First-principles data

Gd₂O₂BrCl (P4mm, no. 99) by r²SCAN+rVV10 => energy above the convex hull 9 meV per atom, cohesive energy Ec 6.18 eV per atom, D_calc 6.94 g/cm^3
TlAg₂CeBr₆ (R3, no. 146) by r²SCAN+U => energy above the convex hull 43 meV per atom, D_calc 5.29 g/cm^3
CuMgSi₂O₆ (C2/c, no. 15) by r²SCAN+U => energy above the convex hull 47 meV per atom, D_calc 3.87 g/cm^3
MgTe (Pm3̄n, no. 223) by r²SCAN+rVV10 => energy above the convex hull 138 meV per atom, cohesive energy Ec 3.05 eV per atom, D_calc 3.04 g/cm^3, formation energy per atom including spin-orbit coupling -0.882 eV per atom [measured: MgTe (phase not stated): cohesive energy = 2.86 eV per atom (four-coordinate structure); MgTe (wurtzite (B4), P63mc): formation enthalpy = -208 kJ/mol (298 K); MgTe (wurtzite, P63mc): density = 3.86 g/cm³ (calculated (X-ray) density)]
Sr₂CeTaO₆ (P2₁/c, no. 14) by r²SCAN+U => energy above the convex hull 0.0 meV per atom, D_calc 6.61 g/cm^3
Fr₂PuI₆ (Fm3̄m, no. 225) by r²SCAN+rVV10 => energy above the convex hull 0.0 meV per atom, D_calc 5.82 g/cm^3, formation energy per atom including spin-orbit coupling -1.472 eV per atom
HgNiCoF₆ (P3̄1c, no. 163) by r²SCAN+U => energy above the convex hull 26 meV per atom, D_calc 6.08 g/cm^3, formation energy per atom including spin-orbit coupling -2.065 eV per atom
Y₆CdSi₂S₁₄ (P3, no. 143) by r²SCAN => energy above the convex hull 10 meV per atom, cohesive energy Ec 5.16 eV per atom, D_calc 3.95 g/cm^3
VIrGe (F-43m) by r²SCAN => energy above the convex hull 0.0 meV per atom, cohesive energy Ec 5.79 eV per atom, D_calc 10.77 g/cm^3, formation energy per atom including spin-orbit coupling -0.556 eV per atom
C₇H₉N₃S (P2₁/c, no. 14) by r²SCAN+rVV10 => energy above the convex hull 206 meV per atom, cohesive energy Ec 4.65 eV per atom, D_calc 1.43 g/cm^3
Sr2UZrO6 (P21/c) by r²SCAN+U => energy above the convex hull 27 meV per atom, D_calc 6.65 g/cm^3
CsTl2YI6 (R3) by r²SCAN+rVV10 => energy above the convex hull 65 meV per atom, cohesive energy Ec 3.11 eV per atom, D_calc 4.80 g/cm^3, formation energy per atom including spin-orbit coupling -1.212 eV per atom
NaAg₂YBr₆ (R3, no. 146) by r²SCAN+rVV10 => energy above the convex hull 18 meV per atom, cohesive energy Ec 3.44 eV per atom, D_calc 4.69 g/cm^3
Hg₂RhF₈ (P1̄, no. 2) by r²SCAN => energy above the convex hull 0.0 meV per atom, cohesive energy Ec 2.88 eV per atom, D_calc 7.14 g/cm^3, formation energy per atom including spin-orbit coupling -1.654 eV per atom
Lu2Se3 (Fddd) by r²SCAN+rVV10 => energy above the convex hull 0.0 meV per atom, cohesive energy Ec 5.55 eV per atom, D_calc 7.35 g/cm^3
Cs₄LaAc₃S₈ (R3̄m, no. 166) by r²SCAN+rVV10 => energy above the convex hull 3 meV per atom, cohesive energy Ec 4.91 eV per atom, D_calc 4.91 g/cm^3, formation energy per atom including spin-orbit coupling -2.188 eV per atom